Formula & measured & Functional & Direction-averaged CLTE at 300 K [ppm/K] & Average Grüneisen parameter at 300 K & Constant-pressure heat capacity at 300 K [J/(mol K)] & Third-law entropy at 298.15 K [J/(mol K)] \\
\hline
face-centered cubic Ir & linear thermal expansion coefficient 6.8 10⁻⁶/K (293 K), Grüneisen parameter 1.97, heat capacity 24.9 J/(mol K) (300 K), standard entropy 36.4 J/(mol K) (fcc, 298 K) & GGA-PBE & 6.807 & 2.529 & 25.08 & 36.61 \\